Within r²SCAN, Y2Sn in Pnma is found to have a unit cell volume (12 atoms) of 339.8 Å³.

Within GGA-PBEsol, S1 Sc2 Te2 in C2/c is found to have a cell volume V (Z = 4) of 502.8 Å³ and a volume per atom of 25.14 Å³.

Within HSE, Ba4Ti3O10 in Cmce is found to have a cell volume of 1011 Å³, a number of atoms in the cell of 68 and a volume per atom of 14.87 Å³.

AlB2-type VB2 was studied in BLYP, where its volume of the conventional unit cell equals 24.30 Å³ and its number of atoms in the cell equals 3.

C6H20N2S6 in P2/c was studied in r2SCAN+rVV10, where its unit cell volume (68 atoms) equals 739.8 Å³ and its volume per atom equals 10.88 Å³.

Bi1 Cs1 Hg3 in I4mm was studied in r2SCAN+rVV10, where its unit cell volume (10 atoms) equals 328.5 Å³ and its volume per atom equals 32.85 Å³.

Ca2 Cl5 Ge1 Hf2 in Immm was studied in GGA-PBEsol, where its unit-cell volume (20 atoms) equals 448.2 Å³.

As2 In6 P3 Sb1 in P3m1 was studied in GGA-PBEsol, where its conventional cell volume (Z = 1) equals 333.0 Å³.

Within LDA, Ag1 La1 in Pm-3m is found to have a unit-cell volume (2 atoms) of 50.94 Å³.

SrHfNbVO8 in Cm was studied in CHGNet 0.3.0+D3(BJ) (machine-learned potential), where its conventional cell volume equals 384.3 Å³ and its number of atoms in the cell equals 24.

Within LDA, In4Ga2PNAs4 in C222 is found to have a volume of the unit cell (24 atoms) of 550.8 Å³.

Ba1 C3 Mg2 Y2 in Pm was studied in r²SCAN, where its unit cell volume equals 735.7 Å³, its number of atoms in the cell equals 32 and its volume per atom equals 22.99 Å³.